Computed values

Task: estimate the r2SCAN+rVV10 with HSE06 band edges result for the point defect Mg_Cu in KCu₂NbSe₄ [Ama2, no. 40] (Wyckoff position 4a (0, 0, 0.26)).
Answer: (0/+) defect level above the top of the valence band 1.41 eV and (0/+) defect level below the bottom of the conduction band 0.80 eV

Q: What does r2SCAN meta-GGA give for Ba₃Ag₉Al₂ [Immm, no. 71]?
A: The bulk resistivity times mean free path along the axis where the product is largest is 33.3 ×10⁻¹⁶ Ω m².

Q: What does GGA-PBEsol give for SrMgTl₂Cl₆ [R3̄, no. 148]?
A: The stiffness matrix element C13 is 17.59 GPa, the stiffness matrix element C33 is 28.70 GPa, the stiffness matrix element C44 is 10.08 GPa, the ν_VRH is 0.348, the aggregate compressional wave velocity V_P is 2.913 km/s and the speed of sound (shear waves, polycrystal) is 1.406 km/s.

Q: What does r2SCAN meta-GGA give for LaNiAgP₂ [P4/nmm, no. 129]?
A: The interband part of Im ε(ω) at a photon energy of 3 eV is 13 and the interband part of Im ε(ω) at a photon energy of 5 eV is 8.7.

Task: estimate the GGA-PBEsol result for Zr₅RuAl₄ [P4/mmm, no. 123].
Answer: lowest zone-centre optic mode frequency (negative when imaginary) 40.60 cm^-1, phonon contribution to the basal-plane electrical resistivity at 300 K 47.33 uOhm cm, c-axis ρ_e-ph at 300 K 166.3 uOhm cm, EPC constant λ 0.935 and electronic mean free path ℓ at 300 K 2.701 nm

Q: What does r2SCAN with HSE06 band edges give for the point defect V_Cu in CuAu-type CuInS₂?
A: The (-/0) defect level above the top of the valence band is 0.06 eV and the (-/0) defect level below the bottom of the conduction band is 1.06 eV.

Task: estimate the r2SCAN+rVV10 result for ThTe₃ [P2₁/m, no. 11].
Answer: density of states effective mass of holes 1.9 m0, 300 K effective density of valence-band states N_V 6.7e+19 cm^-3 and E(VB) − E(VB−1) 0.01 eV

Task: estimate the r2SCAN with HSE06 band edges result for the point defect Liᵢ in MgSO₄·H₂O [C2/c, no. 15] (Δμ at the growth limit of lowest defect ΔH_f) (remark: further charges may be stable).
Answer: ΔE_f(q = +1) with the Fermi energy at the VBM -2.31 eV

Q: What does r2SCAN+D3(BJ) give for Mg₄Cl₃FAt₄ [I4̄2m, no. 121]?
A: The lowest zone-centre optic mode frequency (negative when imaginary) is -107.5 cm^-1.

Q: What does r2SCAN meta-GGA give for Pr₂Re₃B₆ [C2/c, no. 15] (remark: metallic, and in good metals electrons carry most of the heat)?
A: The B/G is 1.76, the speed of sound (longitudinal) is 6.00 km/s, the transverse elastic wave velocity v_t is 3.41 km/s, the average speed of sound is 3.79 km/s, the Debye temperature is 485 K and the κ_L,min is 1.3 W/m·K.

Task: estimate the r2SCAN meta-GGA result for BaGeO₃ [P1̄, no. 2].
Answer: m_e* at 10° from b 0.40 m0, effective mass of conduction electrons along a direction inclined 10° to the reciprocal lattice vector a* 0.48 m0 and conduction-band effective mass at 3° from the normal to the (001) plane 0.51 m0

Task: estimate the r2SCAN meta-GGA result for Pt3AuZn2 [P4/mmm].
Answer: elastic constant C11 295 GPa, elastic constant C12 129 GPa, elastic constant C13 182 GPa, elastic constant C33 218 GPa, elastic constant C44 68.8 GPa and elastic constant C66 46.6 GPa